Computed values

| formula | symmetry | case | method | remark | result |
|---|---|---|---|---|---|
| monoclinic zirconium(IV) oxide | P2$_1$/c, monoclinic | complex of zirconium-site scandium and zirconium-site silicon | PBE0 | some electrons of Sc_Zr–Si_Zr(-2) may be the host's own | binding energy E$_b$ (Sc$_{\mathrm{Zr}}^{-1}$ + Si$_{\mathrm{Zr}}^{-1}$ ⇌ (Sc$_{\mathrm{Zr}}$–Si$_{\mathrm{Zr}}$)$^{-2}$, energy cost of separating the pair) 0.14 eV |
| monoclinic hafnium(IV) oxide | - | complex of hafnium-site lutetium and hafnium-site strontium | DFT (r2SCAN) | the host may rearrange around Lu_Hf–Sr_Hf(-1); the host may rearrange around Sr_Hf(0) | binding energy E$_b$ (Lu$_{\mathrm{Hf}}^{-1}$ + Sr$_{\mathrm{Hf}}^{0}$ ⇌ (Lu$_{\mathrm{Hf}}$–Sr$_{\mathrm{Hf}}$)$^{-1}$, energy cost of separating the pair) 0.56 eV |